GeO4Sr2 (P-3m1); Boltzmann equation in the hybrid HSE06; relative coherence contribution to the lattice thermal conductivity at 300 K (HSE06): 15.83 %; HSE06 Boltzmann-transport lattice thermal conductivity anisotropy (highest/lowest direction) at 300 K: 2.18; min. principal κL (300 K, BTE, HSE06): 1.39 W/m·K; mean relative phonon linewidth at 300 K (HSE06): 3.6 %; average lattice thermal conductivity at 300 K from the Boltzmann transport equation (HSE06): 1.93 W/m·K